DFT results

SCAN run on FeSi2 (iron disilicide) (space group Fm-3m, #225) finished: formation energy = -0.1 eV/atom; vs expt.: FeSi2 (Cmce): formation enthalpy = -81.2 kJ/mol (298 K)
r²SCAN+rVV10 run on SnSbAsSe (space group R3m, #160) finished: distance to the next valence band = 0.29 eV
r²SCAN run on ZrCrFe (space group C2/m) finished: nearest neighbours (Cr–Fe) = 2.50 Å, nearest neighbours (Cr–Cr) = 2.52 Å, nearest neighbours (Zr–Fe) = 2.92 Å
r²SCAN run on YInSn (space group Cmcm) finished: states at the Fermi level per eV per atom of its element (Y 4d) = 0.82, states at the Fermi level per eV per atom of its element (In 5s) = 0.050, states at the Fermi level per eV per atom of its element (In 5p) = 0.41, states at the Fermi level per eV per atom of its element (Sn 5s) = 0.034, states at the Fermi level per eV per atom of its element (Sn 5p) = 0.23
r²SCAN+rVV10 run on Fd-3m Si(110) on R3c BiAlO3(11-20) finished: shortest distance across = 1.67 Å, interface dipole = 0.446 eV
r²SCAN run on Sr2Ag2Ge (space group C2/c, #15) finished: states at the Fermi level = 0.14 per eV per atom
r²SCAN run on BaCaTc2O8 (space group P-3m1) finished: hole mass (in the ab plane) = 5.9 m_e
r²SCAN+rVV10 run on Hg2P2Se6 (space group C2/c, #15) finished: electrons per atom (filled shells, Hg 5d) = 10, band centre from the valence band top (filled shells, Hg 5d) = -6.47 eV, electrons per atom (filled shells, P 3p) = 3.0, electrons per atom (filled shells, Se 4p) = 4.5, band centre from the valence band top (filled shells, Se 4p) = -2.40 eV